First-principles data

intermetallic Fe7Ni (space group Cmmm) by optB88-vdW (remark: another spin order may be lower) => magnetic moment 16.58 μB/formula unit
cobalt nickel germanide Co6NiGe4 (space group P3m1) by MVS (remark: another spin order may be lower) => magnetic moment 6.64 μB/formula unit
BaMn2O4(O2)2 (space group Fddd) by r²SCAN => magnetic moment 0.00 μB/formula unit
UTiSe4 (space group P2/m) by r2SCAN+rVV10 => magnetic moment 2.00 μB/formula unit
MnIr3 (space group P4/mmm) by r²SCAN (remark: not the ground state) => magnetic moment 0.00 μB/formula unit
zinc tin oxide ZnSn2O5 (space group Cmcm) by r²SCAN => magnetic moment 0.00 μB/formula unit
Mn6Si3Ge (space group R3m) by SOGGA (remark: another spin order may be lower) => magnetic moment 5.90 μB/formula unit
intermetallic NiMn (space group P4/mmm) by r²SCAN => magnetic moment 0.00 μB/formula unit
strontium selenate (space group I41/a) by r2SCAN+rVV10 => magnetic moment 0.00 μB/formula unit
Li4Mn2TiSnO8 (space group P4122) by r2SCAN+U => magnetic moment 0.00 μB/formula unit
cesium cadmium aluminum telluride CsCdAlTe3 (space group C2221) by r²SCAN => magnetic moment 0.00 μB/formula unit
Hg3Te2Se (space group C2) by r2SCANh => magnetic moment 0.00 μB/formula unit